{"compound": "tunisite (NaCa2Al4(CO3)4(OH)8Cl)", "method": "r2SCAN+rVV10 shifted to the HSE06 gap", "photon energy hν at the 1 per micron onset of direct absorption [eV]": 7.43, "calculated offset of the absorption onset above the band gap [eV]": 0.21, "photon energy hν at the 10 per micron onset of direct absorption [eV]": 8.16, "α_dir(589 nm) [per μm]": 0.00, "photovoltaic efficiency limit of a 0.5 μm film from direct optical transitions [%]": 0.0}
{"compound": "CrNi5Al6", "space_group": "Cmmm", "method": "DFT-r2SCAN", "worst-axis ρ0λ [×10⁻¹⁶ Ω m²]": 29.2}
{"compound": "double perovskite IrNaNd2O6", "system": "300 K", "method": "DFT-r2SCAN", "lattice component of thermal conductivity (κl) [W/(m·K)]": 3.1, "monoisotopic lattice thermal conductivity [W/(m·K)]": 3.1, "lattice thermal conductivity of a polycrystal with 100 nm grains [W/(m·K)]": 2.3, "lattice contribution to the thermal diffusivity [mm²/s]": 1.2, "volumetric heat capacity at constant volume [MJ/(m³ K)]": 2.57, "heat-capacity-weighted anharmonic linewidth-to-frequency ratio in percent": 2.8}
{"compound": "MgSb2Si", "space_group": "Cm", "method": "TPSS", "remark": "doubtful: it includes the strain energy of another functional's geometry", "formation energy [eV atom⁻¹]": 0.01}